{"compound": "Mn2O7Ta2", "space_group": "No. 12", "method": "r2SCAN+U", "mean phonon frequency (Mn) [cm-1]": 182, "mean phonon frequency (Ta) [cm-1]": 189, "mean phonon frequency (O) [cm-1]": 429}
{"compound": "AgO2Sc", "space_group": "No. 194", "method": "r2SCAN", "mean phonon frequency (Ag) [cm-1]": 108, "mean phonon frequency (Sc) [cm-1]": 274, "mean phonon frequency (O) [cm-1]": 435}
{"compound": "GeSe6Si2", "space_group": "No. 15", "method": "r2SCAN+rVV10", "mean phonon frequency (Ge) [cm-1]": 195, "mean phonon frequency (Si) [cm-1]": 358, "mean phonon frequency (Se) [cm-1]": 140}
{"compound": "Ba6P3Sb", "space_group": "No. 11", "method": "r2SCAN+rVV10", "mean phonon frequency (Ba) [cm-1]": 78, "mean phonon frequency (Sb) [cm-1]": 83, "mean phonon frequency (P) [cm-1]": 179}